Simulation summary

When Y5HfIr6 (Cmmm) is calculated with r2SCAN, the free-carrier plasma energy without interband screening is 4.66 eV, the lowest principal unscreened plasma frequency is 3.55 eV, the lowest bulk plasmon energy is 11.47 eV, the localized surface plasmon resonance quality factor −ε1/ε2 at 633 nm is 0.66, the solar absorptance of an opaque sample is 38 % and the daylight transmission at 10 nm thickness is 44 %.

We ran r2SCAN on Pd6PtCu (P4/mmm) and found that its free-carrier plasma energy without interband screening is 5.16 eV, its lowest principal unscreened plasma frequency is 4.40 eV, its lowest bulk plasmon energy is 23.49 eV, its localized surface plasmon resonance quality factor −ε1/ε2 at 633 nm is 0.89, its solar absorptance of an opaque sample is 25 % and its daylight transmission at 10 nm thickness is 23 %.

When SrPdZn (P-6m2) is calculated with r2SCAN, the free-carrier plasma energy without interband screening is 5.26 eV, the lowest principal unscreened plasma frequency is 4.11 eV, the lowest bulk plasmon energy is 6.62 eV, the localized surface plasmon resonance quality factor −ε1/ε2 at 633 nm is 0.60 and the solar absorptance of an opaque sample is 39 %.

When HfTiPd2Cu2In2 (P-4m2) is calculated with r2SCAN, the free-carrier plasma energy without interband screening is 3.60 eV, the lowest principal unscreened plasma frequency is 3.50 eV, the lowest bulk plasmon energy is 13.27 eV, the solar absorptance of an opaque sample is 49 %, the daylight transmission at 10 nm thickness is 32 % and the width of the hyperbolic region is 0.00 eV.

When Ca4MgAg (P4/mmm) is calculated with r2SCAN, the free-carrier plasma energy without interband screening is 4.53 eV, the lowest principal unscreened plasma frequency is 4.30 eV, the lowest bulk plasmon energy is 9.64 eV, the localized surface plasmon resonance quality factor −ε1/ε2 at 633 nm is 2.3, the solar absorptance of an opaque sample is 26 % and the daylight transmission at 10 nm thickness is 62 %.

We ran r2SCAN on PdCuZn2 (Fm-3m) and found that its free-carrier plasma energy without interband screening is 9.16 eV, its lowest bulk plasmon energy is 13.04 eV, its localized surface plasmon resonance quality factor −ε1/ε2 at 633 nm is 9.0, its solar absorptance of an opaque sample is 16 %, its daylight transmission at 10 nm thickness is 64 % and its avg. Im ε_inter for λ from 800 to 2500 nm is 2.2.

When Zr3Ta3FeGa2 (P-62m) is calculated with r2SCAN, the free-carrier plasma energy without interband screening is 4.03 eV, the lowest principal unscreened plasma frequency is 2.16 eV, the lowest bulk plasmon energy is 18.55 eV, the localized surface plasmon resonance quality factor −ε1/ε2 at 633 nm is 0.10, the solar absorptance of an opaque sample is 43 % and the daylight transmission at 10 nm thickness is 26 %.

We ran r2SCAN on Co3Ga3Ge (R-3m) and found that its free-carrier plasma energy without interband screening is 5.43 eV, its lowest bulk plasmon energy is 18.43 eV, its localized surface plasmon resonance quality factor −ε1/ε2 at 633 nm is 0.21, its solar absorptance of an opaque sample is 45 %, its daylight transmission at 10 nm thickness is 38 % and its width of the hyperbolic region is 0.00 eV.